Computed values

Compound, Space group, System, Method, Surface ionization potential (semilocal DFT) [eV], Surface χ (semilocal DFT) [eV]
LiBiO3 (lithium bismuthate), No. 12, (001) face, r2SCAN+rVV10, 7.20, 5.70